First-principles data

PET-MAD-S 1.6+D3(BJ) (machine-learned potential) run on ordered FrBr0.8I0.2 (Immm) (remark: doubtful: it relaxed to a cell whose proportions differ from the given one's by over 8%) finished: unit cell volume (20 atoms) = 1024 Å³
DFT (r2SCAN) run on K3NaIr8Zn4Ge8 (P4mm) finished: unit cell volume = 475.4 Å³, number of formula units Z = 1
r²SCAN+rVV10 run on Mo2PtNi (P4/mmm) finished: unit cell volume (4 atoms) = 55.86 Å³
r²SCAN+rVV10 run on Co2FeSe3 (P21/m) finished: unit cell volume = 240.8 Å³, number of atoms in the cell = 12, volume per atom = 20.07 Å³
DFT (r2SCAN) run on Ba2Au2Zn3 (C2/m) finished: unit cell volume (14 atoms) = 349.3 Å³
MACE-MPA-0 (machine-learned potential) run on KIBr2 (P63/mmc) finished: unit cell volume (8 atoms) = 408.4 Å³, volume per atom = 51.05 Å³
DFT (PBEsol) run on KBa4Sb3O (I4/mcm) finished: unit cell volume (Z = 4) = 1279 Å³, volume per atom = 35.52 Å³
DFT (r2SCAN) run on Ca3PdAl3Si2 (P-62m) finished: unit cell volume (Z = 1) = 180.5 Å³
PET-OMat-S (machine-learned potential) run on LaAu3GaAl (P2/m) finished: unit cell volume = 121.6 Å³, number of formula units Z = 1, volume per atom = 20.26 Å³
r²SCAN+rVV10 run on CaCd2S3 (P-3m1) finished: unit cell volume = 125.4 Å³, number of atoms in the cell = 6
r²SCAN+rVV10 run on ilmenite TiSnO3 finished: unit cell volume (hexagonal axes, 30 atoms) = 455.7 Å³, volume per atom = 15.19 Å³
DFT (r2SCAN) run on B7P3As2Sb2 (R3m) finished: unit cell volume (hexagonal axes) = 589.6 Å³, number of atoms in the cell = 42
DFT (r2SCAN) run on La4Ge2SSe (Cmmm) finished: unit cell volume = 463.3 Å³, number of atoms in the cell = 16
PET-OMat-S+D3(BJ) (machine-learned potential) run on ordered In0.5Ga0.5S (P63mc) finished: unit cell volume = 190.7 Å³, number of atoms in the cell = 8
r²SCAN+U run on FeSb3O8 (Amm2) finished: unit cell volume (48 atoms) = 586.1 Å³, volume per atom = 12.21 Å³
PBE+D3(BJ) run on PbCl2-type BaCl2 finished: unit cell volume = 347.4 Å³, number of atoms in the cell = 12
DFT (PBEsol) run on Y2Pt2Sn (P4/mbm) finished: unit cell volume (10 atoms) = 213.5 Å³
PET-MAD-S 1.6 (machine-learned potential) run on TaCu5 (P6322) finished: unit cell volume = 152.2 Å³, number of formula units Z = 2, volume per atom = 12.68 Å³
r²SCAN+rVV10 run on Ac2Al2I (P-3m1) finished: unit cell volume = 353.0 Å³, number of formula units Z = 2
DFT (PBEsol) run on Ga8As5N3 (I4/mmm) finished: unit cell volume (Z = 2) = 497.9 Å³
hybrid DFT (HSE06) run on ZrGeO4 (I41/a) finished: unit cell volume (Z = 4) = 249.5 Å³
DFT (r2SCAN) run on CsV3Bi4Te (P6/mmm) finished: unit cell volume (Z = 1) = 275.3 Å³
hybrid DFT (HSE06) run on VGaRu2 (P4/mmm) finished: unit cell volume = 52.85 Å³, number of atoms in the cell = 4
DFT (PBEsol) run on ordered PbTe0.25S0.75 (Pm-3m) finished: unit cell volume = 221.6 Å³, number of atoms in the cell = 8, volume per atom = 27.71 Å³
DFT (r2SCAN) run on HfSnO3 (R-3) finished: unit cell volume (hexagonal axes) = 540.3 Å³, number of formula units Z = 6
r²SCAN+SOC run on TaNbRu6 (P4/mmm) finished: unit cell volume = 116.1 Å³, number of formula units Z = 1
DFT (r2SCAN) run on Mg8Ir2Au (C2/m) finished: unit cell volume = 397.5 Å³, number of formula units Z = 2
DFT (PBEsol) run on CuBi (P63/mmc) finished: unit cell volume (Z = 2) = 83.15 Å³
DFT (r2SCAN) run on Ca2ZnAl (Amm2) finished: unit cell volume (8 atoms) = 213.5 Å³
r²SCAN+rVV10 run on Sn2SbO6 (P42/mnm) finished: unit cell volume (Z = 2) = 225.0 Å³
DFT (r2SCAN) run on HfCr3C2N2 (R-3m) (remark: not the ground state; doubtful) finished: unit cell volume (hexagonal axes) = 237.2 Å³, number of formula units Z = 3
B3LYP run on Ga2AlB2P5 (Cm) finished: unit cell volume = 341.2 Å³, number of formula units Z = 2